DFT results

[r2SCAN+rVV10 shifted to the HSE06 gap] CsK2Ag3Bi2 (R-3m, No. 166): static index of refraction (electronic only) = 3.06, high-frequency relative permittivity = 9.36, index of refraction at 589 nm = 4.29, zero-frequency electronic birefringence Δn(0) = 0.203, birefringence value (Δn) at λ = 589 nm = 0.964, photon energy hν at the 1 per micron onset of direct absorption = 1.51 eV
[r2SCAN+rVV10 shifted to the HSE06 gap] Na2AgInBr6 (R3): static index of refraction (electronic only) = 1.95, high-frequency relative permittivity = 3.82, index of refraction at 589 nm = 2.04, zero-frequency electronic birefringence Δn(0) = 0.013, birefringence value (Δn) at λ = 589 nm = 0.023, photon energy hν at the 1 per micron onset of direct absorption = 2.99 eV
[r2SCAN+rVV10 shifted to the HSE06 gap] Ge(N2H6)F6·H2O (Pnma, No. 62): static index of refraction (electronic only) = 1.46, high-frequency relative permittivity = 2.14, index of refraction at 589 nm = 1.47, zero-frequency electronic birefringence Δn(0) = 0.003, birefringence value (Δn) at λ = 589 nm = 0.003, Abbe coefficient = 100
[r2SCAN shifted to the HSE06 gap] InNbTeO5(TeO3) (Pca2_1, No. 29): static index of refraction (electronic only) = 2.16, high-frequency relative permittivity = 4.65, index of refraction at 589 nm = 2.22, zero-frequency electronic birefringence Δn(0) = 0.098, birefringence value (Δn) at λ = 589 nm = 0.107, Abbe coefficient = 26
[r2SCAN shifted to the HSE06 gap] BiMoO4Cl (C2/m, No. 12): static index of refraction (electronic only) = 2.09, high-frequency relative permittivity = 4.38, index of refraction at 589 nm = 2.16, zero-frequency electronic birefringence Δn(0) = 0.133, birefringence value (Δn) at λ = 589 nm = 0.149, Abbe coefficient = 22
[r2SCAN+rVV10 shifted to the HSE06 gap] H2BOF3·H2O (P2_1/c, No. 14): static index of refraction (electronic only) = 1.40, high-frequency relative permittivity = 1.96, index of refraction at 589 nm = 1.41, zero-frequency electronic birefringence Δn(0) = 0.024, birefringence value (Δn) at λ = 589 nm = 0.025, Abbe coefficient = 130
[r2SCAN shifted to the HSE06 gap] K2Be(SO4)2·2H2O (P2_1/c, No. 14): static index of refraction (electronic only) = 1.50, high-frequency relative permittivity = 2.25, index of refraction at 589 nm = 1.51, zero-frequency electronic birefringence Δn(0) = 0.008, birefringence value (Δn) at λ = 589 nm = 0.009, Abbe coefficient = 89
[r2SCAN+rVV10 shifted to the HSE06 gap] KTbTe4 (P4/nbm, No. 125): static index of refraction (electronic only) = 3.07, high-frequency relative permittivity = 9.44, index of refraction at 589 nm = 4.28, zero-frequency electronic birefringence Δn(0) = 0.933, birefringence value (Δn) at λ = 589 nm = 2.305, photon energy hν at the 1 per micron onset of direct absorption = 1.88 eV
[r2SCAN shifted to the HSE06 gap] SrBi2OsO8 (Cmmm, No. 65): static index of refraction (electronic only) = 3.66, high-frequency relative permittivity = 13.4, index of refraction at 589 nm = 1.92, zero-frequency electronic birefringence Δn(0) = 1.586, birefringence value (Δn) at λ = 589 nm = 2.010, photon energy hν at the 1 per micron onset of direct absorption = 0.75 eV
[r2SCAN+rVV10 shifted to the HSE06 gap] LiNO2·H2O (P21/c): static index of refraction (electronic only) = 1.53, high-frequency relative permittivity = 2.33, index of refraction at 589 nm = 1.54, zero-frequency electronic birefringence Δn(0) = 0.267, birefringence value (Δn) at λ = 589 nm = 0.286, Abbe coefficient = 43
[r2SCAN+U shifted to the HSE06 gap] RbKCrO3 (P-1, No. 2): static index of refraction (electronic only) = 1.82, high-frequency relative permittivity = 3.33, index of refraction at 589 nm = 1.86, zero-frequency electronic birefringence Δn(0) = 0.144, birefringence value (Δn) at λ = 589 nm = 0.162, Abbe coefficient = 29
[r2SCAN+rVV10 shifted to the HSE06 gap] Tl2TbBiS4 (P2/m, No. 10): static index of refraction (electronic only) = 3.04, high-frequency relative permittivity = 9.26, index of refraction at 589 nm = 3.59, zero-frequency electronic birefringence Δn(0) = 0.080, birefringence value (Δn) at λ = 589 nm = 0.216, photon energy hν at the 1 per micron onset of direct absorption = 1.94 eV